Computed values

With r2SCAN meta-GGA, we obtain for V6Fe5Co in Immm an enthalpy of formation of -0.05 eV atom⁻¹.
In the lab, HgSe (α, F-43m) shows a formation enthalpy of -57 kJ/mol (298.15 K, third-law evaluation, uncertainty 20, torsion-effusion vapour pressure). Calculations on HgSe in Pnma, no. 62 with rVV10 yield an enthalpy of formation of -0.09 eV atom⁻¹.
Calculations on BaCu(CO3)F2 in Pbcm, no. 57 with r2SCAN meta-GGA yield an enthalpy of formation of -2.32 eV atom⁻¹.
Calculations on Hf2BiN in P6_3/mmc, no. 194 with optB88-vdW yield an enthalpy of formation of -0.90 eV atom⁻¹.
Calculations on Zr4PdAu in Cmmm, no. 65 with r2SCAN+SOC yield an enthalpy of formation of -0.49 eV atom⁻¹.
With r2SCAN meta-GGA, we obtain for La5Mg4Sn in P4/mmm, no. 123 an enthalpy of formation of -0.26 eV atom⁻¹.
With MACE-MPA-0 (machine-learned potential), we obtain for ZrNbInC in P-3m1, no. 164 an enthalpy of formation of -0.60 eV atom⁻¹.
Calculations on Zn3GaN4 in P-43m with RPA@r2SCAN yield an enthalpy of formation of 0.38 eV atom⁻¹.
Calculations on Rb3LaAs2O6 in P-3m1, no. 164 with r2SCAN meta-GGA yield an enthalpy of formation of -2.18 eV atom⁻¹.
With mBEEF, we obtain for inverse Heusler Ti2FeGa an enthalpy of formation of -0.16 eV atom⁻¹.
Calculations on C2BrNO in P-1, no. 2 with rVV10 yield an enthalpy of formation of -0.11 eV atom⁻¹.
With r2SCAN+rVV10, we obtain for RbAgGa2Cl8 in P-3, no. 147 an enthalpy of formation of -1.49 eV atom⁻¹.
With r2SCAN meta-GGA, we obtain for Sr3B2S6 in C2/c an enthalpy of formation of -1.61 eV atom⁻¹.
Calculations on CuInSiSe4 in I-4 with r2SCAN meta-GGA yield an enthalpy of formation of -0.54 eV atom⁻¹.
Calculations on Nb3WFe2 in P4/mmm, no. 123 (spins ferromagnetic) with r2SCAN meta-GGA yield an enthalpy of formation of 0.04 eV atom⁻¹.
With r2SCAN meta-GGA, we obtain for NiGaAl2 in Pnma an enthalpy of formation of -0.36 eV atom⁻¹.
With r2SCAN meta-GGA, we obtain for YTa2Co9 in R-3m, no. 166 (no spin) an enthalpy of formation of 0.07 eV atom⁻¹.
Calculations on CaFeO2 in P-421m with r2SCAN+U yield an enthalpy of formation of -2.35 eV atom⁻¹.
With AM05, we obtain for W5Sn in Cmmm, no. 65 (remark: doubtful: it includes the strain energy of another functional's geometry) an enthalpy of formation of 0.33 eV atom⁻¹.
Calculations on Sr3LaMg4 in P4/mmm, no. 123 with r2SCAN meta-GGA yield an enthalpy of formation of -0.06 eV atom⁻¹.
With r2SCAN meta-GGA, we obtain for Ge(CN2)2 in P-4n2, no. 118 an enthalpy of formation of 0.21 eV atom⁻¹.
Calculations on ordered Rb0.5K0.5Br in P4/mmm, no. 123 with r2SCAN+rVV10 yield an enthalpy of formation of -1.97 eV atom⁻¹.
Calculations on AgCuHgSnTe4 in I-4 with HSE06 hybrid DFT yield an enthalpy of formation of -0.26 eV atom⁻¹.
Calculations on TiIrRhCu in Pmmm, no. 47 with r2SCAN+D3(BJ) yield an enthalpy of formation of -0.58 eV atom⁻¹.